Simulation summary

crystal, symmetry, case, method, volume [Å³/atom]
CuZnS2O8, C2/m, -, DFT-r2SCAN, 11.1
monoclinic Al₂BiSbTe₄, "P2/m, monoclinic", pressurized to 2 GPa, DFT (LDA), 25.9